{"compound": "Ba8Bi5Se", "space_group": "I-4", "method": "r²SCAN+rVV10", "bulk modulus B0 [GPa]": 28}
{"compound": "Hf18FeBe17Cs2Te18", "space_group": "C2, monoclinic", "method": "r²SCAN+rVV10", "shear modulus G [GPa]": 22, "Young's modulus [GPa]": 52}
{"compound": "CdHfN2", "space_group": "R-3m", "method": "DFT (PBEsol)", "min. optical phonon freq. at Γ (imag. as negative) [cm^-1]": 61.57}
{"compound": "CoRb2Se2", "space_group": "Ibam, orthorhombic", "method": "r²SCAN+rVV10", "energy above hull (E_hull) [meV atom⁻¹]": 0.0, "cohesive energy [eV atom⁻¹]": 3.40, "crystallographic density Dx [g cm⁻³]": 4.16}
{"compound": "C9H13NOS2", "space_group": "P21/m, monoclinic", "method": "r²SCAN+rVV10", "volume [Å3/atom]": 9}
{"compound": "57R-SiC", "space_group": "R3m", "method": "r2SCAN meta-GGA", "stiffness coefficient c11 [GPa]": 523, "stiffness coefficient c12 [GPa]": 110, "stiffness coefficient c13 [GPa]": 51.7, "stiffness coefficient c33 [GPa]": 575, "stiffness coefficient c44 [GPa]": 175, "stiffness coefficient c14 [GPa]": 2.8}
{"compound": "VCrNaSe4", "space_group": "Pm, monoclinic", "method": "r2SCAN meta-GGA", "net magnetization [T]": 0.29}
{"compound": "AlRu4Ti5", "space_group": "P4/mmm, tetragonal", "method": "DFT (PBEsol)", "formation energy per atom [eV atom⁻¹]": -0.7}
{"compound": "CuSbF5", "space_group": "C2/c, monoclinic", "method": "r²SCAN+rVV10 shifted to the HSE06 gap", "n (E ∥ b, λ = 589 nm)": 1.56, "n(589 nm) at 3° from the a axis": 1.64, "589 nm index of refraction with vibration direction nearly normal to (001)": 1.71}
{"compound": "tricobalt nitride", "space_group": "P6322, hexagonal", "system": "biaxially strained by -1.5% in the (11-20) plane", "method": "vdW-DF2", "average DOS within approximately ±0.2 eV of the Fermi level [states/eV per atom]": 1.304, "spin polarization near EF [%]": -34.31, "maximum site-projected spin moment [Bohr magnetons]": 0.674}
{"compound": "orthorhombic GdAlO3(100)/spinel ZnAl2S4(110) heterointerface", "method": "r²SCAN+rVV10 with HSE06 band edges", "remark": "4f levels left out", "VBO (GdAlO3 relative to ZnAl2S4) [eV]": -0.47, "CBO (GdAlO3 relative to ZnAl2S4) [eV]": 2.95}
{"compound": "SnAuPt6", "space_group": "P4/mmm, tetragonal", "method": "r2SCAN meta-GGA", "density of states at the Fermi level [per eV per atom]": 1.02}